Crystal; Space group; System; Theory; Remark; Result
SrAg2SnS3Se; No. 3; -; SevenNet-0 (machine-learned potential); -; "Voigt–Reuss–Hill shear modulus 9.78 GPa; polycrystalline Young's modulus (Hill) 26.21 GPa; ω_max(Γ) of the simulation cell 305.5 cm-1; energy relative to the P1 ordering -0.897 meV atom⁻¹; Poisson's ratio (Hill) 0.340; longitudinal wave velocity of the polycrystalline aggregate 2.882 km s⁻¹"
CoAu2SnIn; No. 156; spins antiparallel between neighbouring (10-11) planes; GGA-PBEsol; -; "average DOS within approximately ±0.4 eV of the Fermi level 0.755 states/eV per atom; largest local spin magnetic moment μ_spin 0.461 μ_B; energy difference ΔE relative to the calculation started from ferromagnetic (FM) order 6.08 meV per Co atom"
Bi3CrO7; No. 20; -; r2SCAN+U; -; "K/μ 2.07; longitudinal sound velocity 5.05 km s⁻¹; vt 2.74 km s⁻¹; mean sound speed 3.05 km s⁻¹; Debye temperature θD 382 K; glass limit of κ_lat 1.0 W/m-K"
Cr4InAlC2; No. 187; (11-20) slab, d_slab = 4.3 Å; r²SCAN; doubtful; vacuum work function 4.2 eV
SrPd; No. 63; (010) slab, outermost layer Sr, subsurface Pd; r²SCAN; -; vacuum work function 2.5 eV
KLiPtCl6; P312; -; r2SCAN+rVV10; -; "magnitude of the Li quadrupole coupling constant 0.025 MHz; frequency of the uppermost Li NQR line 0.013 MHz; Cl-site Vzz 27.3 ×10²¹ V/m²; Cl-site field-gradient asymmetry parameter 0.16; magnitude of the Cl quadrupole coupling constant 54.0 MHz; frequency of the uppermost Cl NQR line 27.1 MHz"
Fm-3m Pt(111) grown on Cmcm CrB(111); -; -; r2SCAN+rVV10; -; "work of separation 4.21 J/m²; shortest interatomic distance across the interface 2.04 angstrom; work function of Pt minus that of CrB 0.739 eV"
IrAuSn2; No. 164; -; r²SCAN; -; "spectral width of the hyperbolic regime 0.00 eV; average interband ε₂ between 800 and 2500 nm 20"
Tl3TaSe2S2; No. 42; -; r2SCAN+rVV10; -; formation energy -0.7 eV atom⁻¹
MoTlF6; Fm-3m; -; LDA; -; calculated energy band gap 0.0 eV
V2Zn3; No. 139; -; r²SCAN; -; "Drude plasma frequency 3.64 eV; vF,rms 4.42 ×10⁵ m/s; bulk resistivity × electron mean free path 18.9 ×10⁻¹⁶ Ω m²; ωp,min 2.69 eV; largest principal plasma frequency 4.04 eV; ρλ along the most favorable axis 16.4 ×10⁻¹⁶ Ω m²"
HfTa2Mn3; P4/mmm; (110) surface, 6.5 Å film; GGA-PBEsol; -; specific surface energy 2.9 J/m²
PbCd2SeTe2; P3m1; -; optB86b-vdW; doubtful: it includes the strain energy of another functional's geometry; formation energy -0.4 eV atom⁻¹
ScNb2Fe9; R-3m; -; r²SCAN; -; net spin moment 1.5 Bohr magnetons per atom
Ca2YbAsCl3; No. 123; -; r2SCAN+rVV10; -; "band center ε_4p − E_VBM of occupied As states -2.82 eV; number of 3p electrons per chlorine atom in filled states 5.6; band center ε_3p − E_VBM of occupied Cl states -6.19 eV"
Ca3Ga2Sb4; No. 58; -; r2SCAN+rVV10; -; "Ca 3d partial density of states at the Fermi level per eV per Ca atom 0.007; Ga 4s partial density of states at the Fermi level per eV per Ga atom 0.014; Ga 4p partial density of states at the Fermi level per eV per Ga atom 0.006; Sb 5s partial density of states at the Fermi level per eV per Sb atom 0.002; Sb 5p partial density of states at the Fermi level per eV per Sb atom 0.013"
InGaAl2N4; No. 121; biaxial ε∥ = -1.2%, (001) plane; r²SCAN; -; lowest optical-branch frequency at the BZ center (negative for an imaginary mode) 182.6 cm-1
SrCaRu2Si2; No. 99; -; r²SCAN; metallic, and in good metals electrons carry most of the heat; "K/μ 1.33; longitudinal sound velocity 4.67 km s⁻¹; vt 2.86 km s⁻¹; mean sound speed 3.16 km s⁻¹; Debye temperature θD 338 K; glass limit of κ_lat 0.75 W/m-K"
Ca4ZnCdN4; No. 65; -; vdW-DF-C09; -; "speed of sound (shear waves, polycrystal) 3.498 km s⁻¹; elastic-constant Debye temperature TD 457.8 K"
C14H16N14Zn; No. 12; -; r2SCAN + SOC; -; "magnitude of the valence-band spin splitting 0.00 meV; valence-band spin-splitting coefficient α 0.00 eV Å; conduction band spin-splitting energy 0.00 meV; CB spin-splitting coefficient α 0.00 eV Å"
NbVFe; No. 74; +2.4% (010) biaxial strain, out-of-plane dimension fixed; r²SCAN; doubtful; "average DOS within approximately ±0.2 eV of the Fermi level 0.856 states/eV per atom; DOS spin polarization near EF 27.13 %; largest local spin magnetic moment μ_spin 2.177 μ_B; strain energy per atom -60.58 meV atom⁻¹; mean biaxial stress (tension positive) -0.074 GPa"
La3NiPd2Sn3; No. 189; -; r²SCAN; -; "modulus of elasticity in shear 42.3 GPa; Young's modulus E 109 GPa; Poisson's coefficient ν 0.29; density ρ 8.23 g/cc; inverse volume compressibility 86.9 GPa; AU 0.10"
Fe5Co6Ge; No. 71; (011) slab; r²SCAN; -; specific surface energy 2.5 J/m²
CaAg2SiTe4; I-42m; electrons; HSE06 + SOC; -; "absolute Seebeck coefficient S(T = 600 K) at doping level N = 1e+18 cm⁻³ -559 uV/K; absolute Seebeck coefficient S(T = 600 K) at doping level N = 1e+19 cm⁻³ -366 uV/K; absolute Seebeck coefficient S(T = 600 K) at doping level N = 1e+20 cm⁻³ -199 uV/K; absolute Seebeck coefficient S(T = 600 K) at doping level N = 1e+21 cm⁻³ -86 uV/K"